DFT results

- Ga2Mg2SeS4 (space group P-3m1, #164), absolute temperature 300 K: r2SCAN+rVV10 lattice thermal conductivity along the a axis within a single 100 nm grain 8.3 W/m-K, phonon thermal conductivity in the b direction inside one 100 nm grain 8.3 W/m-K, grain-interior phonon thermal conductivity parallel to c at 100 nm grain size 0.75 W/m-K
- InBaP (space group Pnma, #62), absolute temperature 300 K: r2SCAN+rVV10 lattice thermal conductivity along the a axis within a single 100 nm grain 1.7 W/m-K, phonon thermal conductivity in the b direction inside one 100 nm grain 2.5 W/m-K, grain-interior phonon thermal conductivity parallel to c at 100 nm grain size 1.9 W/m-K
- SnAg3P7 (space group P21/m, #11), absolute temperature 300 K: r2SCAN lattice thermal conductivity along the a axis within a single 100 nm grain 1.6 W/m-K, phonon thermal conductivity in the b direction inside one 100 nm grain 1.7 W/m-K, grain-interior phonon thermal conductivity parallel to c at 100 nm grain size 1.6 W/m-K
- SnAg2GeS4 (space group Pmn21, #31), absolute temperature 300 K: r2SCAN lattice thermal conductivity along the a axis within a single 100 nm grain 0.69 W/m-K, phonon thermal conductivity in the b direction inside one 100 nm grain 0.45 W/m-K, grain-interior phonon thermal conductivity parallel to c at 100 nm grain size 0.64 W/m-K
- TmRbS2 (space group R-3m, #166), absolute temperature 600 K: r2SCAN+rVV10 lattice thermal conductivity along the a axis within a single 100 nm grain 2.2 W/m-K, phonon thermal conductivity in the b direction inside one 100 nm grain 2.2 W/m-K, grain-interior phonon thermal conductivity parallel to c at 100 nm grain size 1.2 W/m-K
- Ba2Mo3O10 (space group C2/m), at 300 K: r2SCAN+U lattice thermal conductivity along the a axis within a single 100 nm grain 1.5 W/m-K, phonon thermal conductivity in the b direction inside one 100 nm grain 1.3 W/m-K, grain-interior phonon thermal conductivity parallel to c at 100 nm grain size 1.2 W/m-K
- ZrGe2O6 (space group P-31m, #162), absolute temperature 600 K: r2SCAN lattice thermal conductivity along the a axis within a single 100 nm grain 6.4 W/m-K, phonon thermal conductivity in the b direction inside one 100 nm grain 6.4 W/m-K, grain-interior phonon thermal conductivity parallel to c at 100 nm grain size 5.6 W/m-K
- Pa3Cs4O10 (space group I4/mmm, #139), absolute temperature 300 K: r2SCAN (remark: metallic, and in good metals electrons carry most of the heat; the lattice part leaves out scattering by electrons, so may be too high) lattice thermal conductivity along the a axis within a single 100 nm grain 3.4 W/m-K, phonon thermal conductivity in the b direction inside one 100 nm grain 3.4 W/m-K, grain-interior phonon thermal conductivity parallel to c at 100 nm grain size 0.65 W/m-K
- silver(III) fluoride (space group Pnma, #62), absolute temperature 300 K: r2SCAN lattice thermal conductivity along the a axis within a single 100 nm grain 4.2 W/m-K, phonon thermal conductivity in the b direction inside one 100 nm grain 3.6 W/m-K, grain-interior phonon thermal conductivity parallel to c at 100 nm grain size 3.5 W/m-K
- Ba2Sb2O7 (space group Imma), at 600 K: r2SCAN lattice thermal conductivity along the a axis within a single 100 nm grain 1.6 W/m-K, phonon thermal conductivity in the b direction inside one 100 nm grain 1.7 W/m-K, grain-interior phonon thermal conductivity parallel to c at 100 nm grain size 1.4 W/m-K
- InGeTe3 (space group R-3, #148), absolute temperature 600 K: r2SCAN+rVV10 lattice thermal conductivity along the a axis within a single 100 nm grain 0.95 W/m-K, phonon thermal conductivity in the b direction inside one 100 nm grain 0.95 W/m-K, grain-interior phonon thermal conductivity parallel to c at 100 nm grain size 0.26 W/m-K
- AlMnZnS4 (space group Imma, #74), absolute temperature 300 K: r2SCAN (remark: metallic, and in good metals electrons carry most of the heat; the lattice part leaves out scattering by electrons, so may be too high) lattice thermal conductivity along the a axis within a single 100 nm grain 4.0 W/m-K, phonon thermal conductivity in the b direction inside one 100 nm grain 4.4 W/m-K, grain-interior phonon thermal conductivity parallel to c at 100 nm grain size 4.4 W/m-K
- ReBa2LiN4 (space group P21/m, #11), absolute temperature 600 K: r2SCAN lattice thermal conductivity along the a axis within a single 100 nm grain 1.1 W/m-K, phonon thermal conductivity in the b direction inside one 100 nm grain 1.8 W/m-K, grain-interior phonon thermal conductivity parallel to c at 100 nm grain size 1.1 W/m-K
- YAlO2S (space group P4mm), at 300 K: r2SCAN lattice thermal conductivity along the a axis within a single 100 nm grain 16 W/m-K, phonon thermal conductivity in the b direction inside one 100 nm grain 16 W/m-K, grain-interior phonon thermal conductivity parallel to c at 100 nm grain size 7.2 W/m-K
- barium manganese tantalate (space group P-3m1, #164), absolute temperature 300 K: r2SCAN+U lattice thermal conductivity along the a axis within a single 100 nm grain 3.6 W/m-K, phonon thermal conductivity in the b direction inside one 100 nm grain 3.6 W/m-K, grain-interior phonon thermal conductivity parallel to c at 100 nm grain size 2.9 W/m-K
- FeCo2GeO6 (space group R3, #146), absolute temperature 300 K: r2SCAN+U lattice thermal conductivity along the a axis within a single 100 nm grain 9.2 W/m-K, phonon thermal conductivity in the b direction inside one 100 nm grain 9.2 W/m-K, grain-interior phonon thermal conductivity parallel to c at 100 nm grain size 7.3 W/m-K
- NiNa4TeO6 (space group P-1, #2), absolute temperature 300 K: r2SCAN+U lattice thermal conductivity along the a axis within a single 100 nm grain 2.8 W/m-K, phonon thermal conductivity in the b direction inside one 100 nm grain 1.9 W/m-K, grain-interior phonon thermal conductivity parallel to c at 100 nm grain size 1.9 W/m-K
- CrSc3O6 (space group R-3, #148), absolute temperature 600 K: r2SCAN+U lattice thermal conductivity along the a axis within a single 100 nm grain 6.7 W/m-K, phonon thermal conductivity in the b direction inside one 100 nm grain 6.7 W/m-K, grain-interior phonon thermal conductivity parallel to c at 100 nm grain size 5.8 W/m-K
- Ni4ZnO5 (space group C2/m, #12), absolute temperature 600 K: r2SCAN+U lattice thermal conductivity along the a axis within a single 100 nm grain 5.6 W/m-K, phonon thermal conductivity in the b direction inside one 100 nm grain 6.2 W/m-K, grain-interior phonon thermal conductivity parallel to c at 100 nm grain size 5.5 W/m-K
- LaGeSbO6 (space group P312, #149), absolute temperature 600 K: r2SCAN lattice thermal conductivity along the a axis within a single 100 nm grain 4.1 W/m-K, phonon thermal conductivity in the b direction inside one 100 nm grain 4.1 W/m-K, grain-interior phonon thermal conductivity parallel to c at 100 nm grain size 2.9 W/m-K
- CuPdO2 (space group Pmna), at 300 K: r2SCAN lattice thermal conductivity along the a axis within a single 100 nm grain 23 W/m-K, phonon thermal conductivity in the b direction inside one 100 nm grain 23 W/m-K, grain-interior phonon thermal conductivity parallel to c at 100 nm grain size 27 W/m-K
- In4ZnP4S (space group R3m, #160), absolute temperature 600 K: r2SCAN+rVV10 lattice thermal conductivity along the a axis within a single 100 nm grain 3.1 W/m-K, phonon thermal conductivity in the b direction inside one 100 nm grain 3.1 W/m-K, grain-interior phonon thermal conductivity parallel to c at 100 nm grain size 2.3 W/m-K
- YbPO4 (space group I41/a), at 600 K: r2SCAN lattice thermal conductivity along the a axis within a single 100 nm grain 3.1 W/m-K, phonon thermal conductivity in the b direction inside one 100 nm grain 3.1 W/m-K, grain-interior phonon thermal conductivity parallel to c at 100 nm grain size 2.1 W/m-K
- VYSe4 (space group P-1, #2), absolute temperature 600 K: r2SCAN+rVV10 lattice thermal conductivity along the a axis within a single 100 nm grain 0.94 W/m-K, phonon thermal conductivity in the b direction inside one 100 nm grain 0.72 W/m-K, grain-interior phonon thermal conductivity parallel to c at 100 nm grain size 0.31 W/m-K
- germanium(IV) oxide (space group Pna21, #33), absolute temperature 300 K: r2SCAN lattice thermal conductivity along the a axis within a single 100 nm grain 4.5 W/m-K, phonon thermal conductivity in the b direction inside one 100 nm grain 5.4 W/m-K, grain-interior phonon thermal conductivity parallel to c at 100 nm grain size 4.8 W/m-K
- Ag6GeO8Se (space group I41/amd, #141), absolute temperature 300 K: r2SCAN lattice thermal conductivity along the a axis within a single 100 nm grain 0.96 W/m-K, phonon thermal conductivity in the b direction inside one 100 nm grain 0.96 W/m-K, grain-interior phonon thermal conductivity parallel to c at 100 nm grain size 0.90 W/m-K
- Pd3FeBi2O8 (space group P-1, #2), absolute temperature 300 K: r2SCAN+U (remark: metallic, and in good metals electrons carry most of the heat; the lattice part leaves out scattering by electrons, so may be too high) lattice thermal conductivity along the a axis within a single 100 nm grain 2.5 W/m-K, phonon thermal conductivity in the b direction inside one 100 nm grain 3.5 W/m-K, grain-interior phonon thermal conductivity parallel to c at 100 nm grain size 3.1 W/m-K
- Ba3AlN3 (space group P63/m), at 600 K: r2SCAN lattice thermal conductivity along the a axis within a single 100 nm grain 0.86 W/m-K, phonon thermal conductivity in the b direction inside one 100 nm grain 0.86 W/m-K, grain-interior phonon thermal conductivity parallel to c at 100 nm grain size 1.6 W/m-K
- LaKSiSe4 (space group P21, #4), absolute temperature 600 K: r2SCAN+rVV10 lattice thermal conductivity along the a axis within a single 100 nm grain 0.45 W/m-K, phonon thermal conductivity in the b direction inside one 100 nm grain 0.43 W/m-K, grain-interior phonon thermal conductivity parallel to c at 100 nm grain size 0.28 W/m-K
- RhSbS3 (space group Pnma, #62), absolute temperature 600 K: r2SCAN lattice thermal conductivity along the a axis within a single 100 nm grain 0.88 W/m-K, phonon thermal conductivity in the b direction inside one 100 nm grain 4.3 W/m-K, grain-interior phonon thermal conductivity parallel to c at 100 nm grain size 0.76 W/m-K
- VMnSbO6 (space group Pbcn, #60), absolute temperature 300 K: r2SCAN+U lattice thermal conductivity along the a axis within a single 100 nm grain 5.4 W/m-K, phonon thermal conductivity in the b direction inside one 100 nm grain 2.4 W/m-K, grain-interior phonon thermal conductivity parallel to c at 100 nm grain size 7.5 W/m-K
- NaC2O2 (space group P21/c), at 300 K: r2SCAN grain-interior phonon thermal conductivity parallel to c at 100 nm grain size 1.1 W/m-K